Calculated properties

At the DFT (r2SCAN) level, tetragonal Al1 Nb6 Te1 [P4/nmm, tetragonal] shows a total spin moment of 0.00 μB/formula unit.
At the DFT (r2SCAN) level, monoclinic Al2 Co1 Si2 [C2/m, monoclinic] shows a total spin moment of 0.00 μB/formula unit.
According to DFT (r2SCAN), orthorhombic yttrium manganite has a total spin moment of 0.00 μB/formula unit.
At the DFT (r2SCAN) level, cubic Co8 Fe1 S8 [Fm-3m, cubic] shows a total spin moment of 0.96 μB/formula unit.
According to DFT (r2SCAN), tetragonal Ba1 Co2 Ge2 [I4/mmm, tetragonal] has a total spin moment of 0.00 μB/formula unit.
According to DFT-PBEsol, trigonal Fe3 Ge1 Mn6 Si2 [P-3m1, trigonal] (remark: another spin order may be lower) has a total spin moment of 6.46 μB/formula unit.
According to BEEF-vdW, tetragonal Fe1 Ga2 Hf1 Ir2 Ni2 [P-4m2, tetragonal] (remark: another spin order may be lower) has a total spin moment of 2.39 μB/formula unit.
According to r²SCAN+D4, monoclinic Au2 Br1 I1 [C2/m, monoclinic] has a total spin moment of 0.00 μB/formula unit.
At the DFT (r2SCAN) level, tetragonal As1 Hf1 Zr1 [I4/mmm, tetragonal] shows a total spin moment of 0.00 μB/formula unit.
According to DFT (r2SCAN), cubic Ca1 H6 Ru1 Sc1 [F-43m, cubic] has a total spin moment of 0.60 μB/formula unit.
According to DFT-PBE, LaMn2SbBi [P3m1] has a total spin moment of 0.16 μB/formula unit.
At the hybrid DFT (HSE06) level, tetragonal cupric oxide [P42/m, tetragonal] shows a total spin moment of 0.00 μB/formula unit.
According to DFT (r2SCAN), tetragonal Co3 Mn8 O16 Zn1 [P-4m2, tetragonal] (remark: another spin order may be lower) has a total spin moment of 3.00 μB/formula unit.
At the DFT (r2SCAN) level, h-MgO [P63/mmc] shows a total spin moment of 0.00 μB/formula unit.
At the DFT (r2SCAN) level, BaMg2In2 [I4/mmm] shows a total spin moment of 0.00 μB/formula unit.
At the rev-vdW-DF2 level, rhombohedral Sn3 Te4 [R-3m, rhombohedral] shows a total spin moment of 0.00 μB/formula unit.
At the DFT (r2SCAN) level, monoclinic Cu2 Mg10 Te24 Zn13 [Pm, monoclinic] shows a total spin moment of 0.00 μB/formula unit.
According to r²SCAN+rVV10, rhombohedral P2 Rb4 Zn1 [R-3m, rhombohedral] has a total spin moment of 0.00 μB/formula unit.
At the DFT-PBE level, orthorhombic B7 Ni1 Y3 [Cmcm, orthorhombic] shows a total spin moment of 0.00 μB/formula unit.
At the DFT (r2SCAN) level, Li2SnO3 [C2/m] shows a total spin moment of 0.00 μB/formula unit.
According to DFT (r2SCAN), monoclinic Ge3 O5 [P21/c, monoclinic] has a total spin moment of 0.00 μB/formula unit.
According to hybrid DFT (HSE06), orthorhombic Mg2 O3 Sr1 [Immm, orthorhombic] has a total spin moment of 0.00 μB/formula unit.
According to r²SCAN+U, orthorhombic Ni1 O4 Sn1 Zn1 [Imma, orthorhombic] has a total spin moment of 0.00 μB/formula unit.
At the DFT (r2SCAN) level, trigonal Hf3 Mg1 Mo1 [P3, trigonal] shows a total spin moment of 0.06 μB/formula unit.
At the DFT (r2SCAN) level, tetragonal Cd2 Cu4 Mn1 Ti6 [I4/mmm, tetragonal] (remark: the magnetic order is undecided) shows a total spin moment of 1.81 μB/formula unit.
At the DFT (r2SCAN) level, tetragonal B1 N1 Zr4 [I-4m2, tetragonal] shows a total spin moment of 0.00 μB/formula unit.
At the DFT (r2SCAN) level, monoclinic La5 O12 Os2 [C2/m, monoclinic] shows a total spin moment of 0.00 μB/formula unit.
According to DFT (r2SCAN), tetragonal Cr1 Ni1 Pd6 [P4/mmm, tetragonal] (remark: not the ground state; doubtful: the run may have ended in a false, metastable or unconverged electronic or spin state) has a total spin moment of 5.06 μB/formula unit.
According to r²SCANh, rhombohedral C6 Sc6 U1 [R-3, rhombohedral] has a total spin moment of 0.00 μB/formula unit.
According to r²SCAN+rVV10, tetragonal C8 F8 [I41/a, tetragonal] has a total spin moment of 0.00 μB/formula unit.
According to r²SCAN+rVV10, monoclinic As2 Li1 Nb1 O8 [C2/m, monoclinic] has a total spin moment of 0.00 μB/formula unit.
At the DFT-PBE level, orthorhombic B4 Co5 Fe3 [Amm2, orthorhombic] (remark: another spin order may be lower) shows a total spin moment of 11.03 μB/formula unit.